Task: estimate the DFT (PBEsol) result for AgScO$_{2}$ (C2/m).
Answer: conventional cell volume 108.6 Å³ and number of formula units Z 2

Q: What does r²SCAN+SOC give for ZrTa2Nb2 (C2/m)?
A: The conventional cell volume is 189.1 Å³, the number of atoms in the cell is 10 and the volume per atom is 18.91 Å³.

Q: What does MACE-MPA-0 (machine-learned potential) give for Zr$_{2}$ZnGa (Fmmm) (remark: doubtful)?
A: The conventional cell volume (16 atoms) is 298.5 Å³ and the volume per atom is 18.66 Å³.

Q: What does DFT (PBEsol) give for Ba$_{2}$Zn$_{2}$Pb (C2/c)?
A: The conventional cell volume (20 atoms) is 602.6 Å³.

Q: What does DFT (PBE) give for CsCrCl3 (C2/c)?
A: The conventional cell volume (20 atoms) is 603.4 Å³.

Task: estimate the r2SCAN meta-GGA result for HfFe$_{3}$Co$_{8}$Ga$_{4}$ (R$\bar{3}$m).
Answer: conventional cell volume (hexagonal axes, 48 atoms) 573.1 Å³

Task: estimate the rVV10 result for AsSbOS2 (P4/nmm).
Answer: conventional cell volume 198.0 Å³ and number of formula units Z 2

Q: What does BEEF-vdW give for Zr$_{2}$Pd$_{4}$ZnAl (P$\bar{3}$m1)?
A: The conventional cell volume is 141.0 Å³ and the number of formula units Z is 1.

Task: estimate the PET-MAD-S 1.6 (machine-learned potential) result for ZrAuSb (Pnma).
Answer: conventional cell volume (Z = 4) 259.4 Å³

Q: What does DFT (PBEsol) give for ordered Hf$_{0.5}$Ti$_{0.5}$Ni (P2$_{1}$/m)?
A: The conventional cell volume (8 atoms) is 116.1 Å³.

Task: estimate the r2SCAN meta-GGA result for Pb8Si7C (R3m).
Answer: conventional cell volume (hexagonal axes, 48 atoms) 1365 Å³

Q: What does DFT (PBEsol) give for NiRu3Co2 (Amm2)?
A: The conventional cell volume (Z = 2) is 142.6 Å³ and the volume per atom is 11.89 Å³.

Q: What does r2SCAN meta-GGA give for SrYON (Pbcm)?
A: The conventional cell volume is 297.8 Å³ and the number of formula units Z is 4.

Task: estimate the r2SCAN meta-GGA result for BaTa2Sb2O11 (Cm).
Answer: conventional cell volume 530.0 Å³, number of formula units Z 2 and volume per atom 16.56 Å³

Task: estimate the BLYP result for tetragonal Fe$_{2}$B.
Answer: conventional cell volume (Z = 4) 112.4 Å³

Task: estimate the PET-OMAD-S (machine-learned potential) result for HfSn2ZrS8 (C2/m).
Answer: conventional cell volume 547.3 Å³ and number of formula units Z 2